First-principles data

AuF$_{2}$ in I4/mcm; r2SCAN; hole effective mass in the ab plane: 3.2 m_0; effective mass of holes in the c direction: 5.6 m_0
Ca$_{6}$SnO$_{8}$ in Fm-3m; r2SCAN; bulk modulus K: 108 GPa
AgFeCr4Se8 in F-43m; r2SCAN; average phonon wavenumber: 170 1/cm; Debye temperature from the first moment of the phonon density of states: 326 K; largest phonon band gap: 22 1/cm; ZPE: 31.6 meV per atom; constant-volume specific heat (Cv, 298 K): 0.327 J g⁻¹ K⁻¹
Ca$_{2}$LaMoO$_{6}$ in P2$_{1}$/c; r2SCAN+U; absolute difference between majority- and minority-spin VBM energies: 1.60 eV; CBM offset between the two spin channels: 0.56 eV
CaIn$_{5}$ in Immm; r2SCAN; average Ca Bader charge: 1.32 e; average In Bader charge: -0.26 e
Cu$_{3}$Ag in P4/nmm; r2SCAN, quasi-harmonic to first order; direction-averaged linear expansion coefficient α$_{L}$(300 K) computed with the r2SCAN functional: 17.2 10⁻⁶/K; r2SCAN average linear TEC in the range 300–1000 K: 17.9 10⁻⁶/K; Grüneisen γ (300 K, r²SCAN): 2.29; thermal pressure coefficient αK_T at room temperature calculated with r²SCAN: 7.00 MPa/K
K$_{3}$NbS$_{4}$ (011) surface in Pnma, top layer S, then KS, from the bulk band edges; HSE06; surface ionization potential: 5.9 eV
FrBi$_{4}$F$_{13}$ in I-4; r2SCAN; energy above hull (E$_{hull}$): 15 meV per atom; ρ: 7.47 g/cm^3; spin-orbit-corrected formation energy per atom: -2.520 eV/atom
ZrTa$_{3}$Nb$_{4}$ in P4/mmm; PBEsol; C$_{33}$: 238.5 GPa; C$_{44}$: 35.21 GPa; VRH Poisson's ratio: 0.394; longitudinal wave velocity of the polycrystalline aggregate: 4.433 km/s; transverse wave speed c$_{T}$ in a polycrystalline solid: 1.854 km/s; Debye temperature from elastic wave velocities: 238.1 K
CoRh3Pt2 in C2/m; r2SCAN; d ln μ/d ln V of the magnetic moment μ: 1.77
NaLuS2 in R-3m, (10-14) surface, ending in S over NaLu; r2SCAN; shift of the outer S atoms toward the vacuum, relative to the slab midplane: 0.05 angstrom
CaMgPd2Si2 in P-3m1; WC; electronic density of states near the Fermi level (within about 0.2 eV): 0.412 states/eV per atom
Sr$_{3}$Ge$_{2}$N$_{2}$ in P2$_{1}$/m; r2SCAN; bulk modulus K: 55 GPa
C4H3N5O3 in P21/c; r2SCAN+rVV10; DOS effective mass m$_{d}$* of the conduction band: 9.1 m_0; N$_{C}$ (300 K): 6.9e+20 cm⁻³; gap to the next-higher conduction band: 0.00 eV; hole eff. mass: 3.3 m_0; hole DOS effective mass: 3.9 m_0; hole effective density of states (Nv) at room temperature: 2e+20 cm⁻³
Mg3Ge2O5(OH)4 in P31m; r2SCAN+rVV10; number of 1s electrons per hydrogen atom in filled states: 0.3; mean energy of the filled hydrogen 1s states measured from the valence band edge: -5.06 eV
Sc$_{4}$MgRu$_{2}$Ga in R-3m, 99Ru nuclear gamma resonance (NGR) spectrum; r2SCAN; Ru Mössbauer shift δ (w.r.t. Ru metal): 0.05 mm/s; quadrupole coupling eQV_zz at the Ru site: -0.11 mm/s; electric field gradient V$_{zz}$ at Ru: -1.41 ×10²¹ V/m²; EFG asymmetry parameter η at the Ru site: 0.00
AlB$_{2}$(0001) (P6/mmm)/ScS(100) (Fm-3m) interface; r2SCAN+rVV10; W$_{sep}$: 2.36 J m-2; minimum distance across the interface d$_{min}$: 2.42 angstrom; ΔΦ (AlB$_{2}$ relative to ScS): 2.74 eV
Ag$_{2}$Au$_{4}$Zn$_{5}$ in C2/m; r2SCAN; PDOS(E$_{F}$) of silver 4d orbitals per eV per atom of Ag: 0.046; PDOS(E$_{F}$) of gold 5d orbitals per eV per atom of Au: 0.062; PDOS(E$_{F}$) of zinc 3d orbitals per eV per atom of Zn: 0.005
Hf$_{3}$Au$_{4}$Sn$_{4}$ (101) surface in I-42m; r2SCAN; surface ionization potential: 4.5 eV
B$_{4}$PBiSb$_{2}$ in R3m; GW (G0W0@HSE06); computed smallest direct gap: 1.019 eV
InSe in R3m; r2SCAN with the gap of HSE06, with independent particles; maximum principal index of refraction at λ = 1550 nm: 3.02
Nb$_{3}$Sb$_{5}$O$_{15}$ (100) surface in Pnc2; r2SCAN+rVV10 (remark: the crystal distorts in a learned potential); surface χ (semilocal DFT): 2.35 eV; surface semi-local DFT ionization potential (IP): 4.36 eV
amorphous Ta$_{2}$O$_{5}$ gate dielectric on GaP; r2SCAN with hybrid band edges (remark: a learned potential made the glass; this method failed its lab check); ΔE$_{c}$ (Ta$_{2}$O$_{5}$ relative to GaP): 0.711 eV; ΔE$_{v}$ (barrier for holes): 2.731 eV
amorphous HfO$_{2}$ covered by Ru$_{3}$Al; r2SCAN (remark: a learned potential made the glass; this method failed a lab check: effective work function on HfO₂); Φ$_{m}$,eff: 4.22 eV